compound & symmetry & case & theory & result \\
\hline
MgHfPt₆(100) surface & P4/mmm & 4 Pt termination above MgHfPt₂ & r2SCAN & electron work function 5.22 eV \\
Ga₅As₄ & I4̄m2 & - & r²SCAN+rVV10 & ΔHf -0.35 eV atom⁻¹ \\